r²SCAN+rVV10 gives orthorhombic C8H12FeN2O4S (Pmc2_1, #26) a volume per atom of 9.0 A^3/atom.